DFT results

Calculations on Cu₂GeSiTe₄ (Fmm2) with r2SCAN+rVV10 yield a plasma frequency of 0.55 eV, an rms band velocity at the Fermi level of 3.27 ×10⁵ m/s, a product of electrical resistivity ρ and carrier mean free path λ of 579 ×10⁻¹⁶ Ω m², a ħω_p,min of 0.41 eV, a ħω_p (max) of 0.72 eV and a figure of merit ρλ along the optimal transport axis of 333 ×10⁻¹⁶ Ω m².
Calculations on Zr₂IBr₅ (Amm2) with r2SCAN+rVV10 yield a CBM effective mass of 1.60 m₀.
Calculations on Sr3In2As4 (Pnnm) (at 600 K) with r2SCAN+rVV10 yield a lattice contribution to the thermal conductivity along a within one grain of size 100 nm of 0.62 W m⁻¹ K⁻¹, a grain-interior phonon thermal conductivity parallel to b at 100 nm grain size of 0.75 W m⁻¹ K⁻¹ and a lattice thermal conductivity along the c axis within a single 100 nm grain of 1.4 W m⁻¹ K⁻¹.
Calculations on orthorhombic FeSe₂(001) on tetragonal NbO₂(100) with r2SCAN+rVV10 yield a W_sep of 0.73 J/m^2, a d_min (film–substrate) of 2.35 Å and an interface dipole of 1.14 eV.